Simulation summary

tetragonal Ga3In5Sr2 [P-4m2, No. 115] by r2SCAN meta-GGA => intensity reflection coefficient at 450 nm 64 %, intensity reflection coefficient at 550 nm 59 %, intensity reflection coefficient at 633 nm 60 %, intensity reflection coefficient at 650 nm 60 %
monoclinic Sn2AgLaSe4 [P2/m, No. 10] by r2SCAN+rVV10 shifted to the HSE06 gap => calculated absorption onset energy minus bandgap 0.55 eV, photon energy at which the direct absorption coefficient reaches 10 μm⁻¹ 2.01 eV, α at 589 nm (direct transitions only) 17 per μm, ideal PCE at 0.5 μm absorber thickness (direct transitions only) 19.6 %
tetragonal Sn2MoNb4Si [I4/mcm, No. 140] by r2SCAN meta-GGA => EFG Vzz (Nb) 2.10 ×10²¹ V/m², asymmetry parameter of the electric field gradient at Nb 0.89, modulus of the niobium nuclear quadrupole coupling e²Qq/h 16.2 MHz, highest nuclear quadrupole resonance frequency of niobium 2.52 MHz, EFG Vzz (Mo) -5.76 ×10²¹ V/m², asymmetry parameter of the electric field gradient at Mo 0.00
monoclinic BiPbAlGaMgLi [Pm, No. 6] by r2SCAN meta-GGA => ΔEf -0.19 eV atom⁻¹
AgSO4 [Pnma] by r2SCAN shifted to the HSE06 gap => real part of the refractive index for E ∥ a at 589 nm 3.48, refractive index along the b axis at 589 nm 4.96, refractive index along the c axis at 589 nm 3.65
RhPt5Zn4 [P4/mmm] by r2SCAN meta-GGA => magnetic moment 0.17 Bohr magnetons per atom
orthorhombic SnBa3O4 [Pmn2_1, No. 31] by r2SCAN meta-GGA => NLO coefficient d_powder 1.92 pm/V, maximum second-order NLO coefficient d for co-polarized fundamental and SH waves 2.90 pm/V, Miller's delta 0.042 pm/V
orthorhombic Sc3As2 [Pnma, No. 62] by r2SCAN meta-GGA => free-carrier plasma frequency 1.8 eV, ⟨v_F²⟩^(1/2) 0.21 ×10⁶ m/s, ħω_ln 20 meV, coupling-weighted RMS phonon energy 23 meV, electron-phonon coupling constant λ times mean square phonon energy 130 meV², phonon energy ħω where cumulative λ(ω) reaches λ/2 22 meV
cubic Au (100) on an orthorhombic Sr2In2O5 (100) substrate by r2SCAN+rVV10 with HSE06 band edges (remark: this method failed a lab check: a barrier's change between two metals on one substrate) => φBn 1.86 eV, φBp 0.436 eV
BiTeCl [P63mc] by r2SCAN and r2SCAN+rVV10 => εs 24.1
tetragonal AlGaBaTe4 [P4/nbm, No. 125] by r2SCAN+rVV10 => energy spacing of the two uppermost valence bands 0.00 eV
triclinic MoRbH2Cl8 [P-1, No. 2] by r2SCAN+U+rVV10 => magnetic polarization J 0.038 T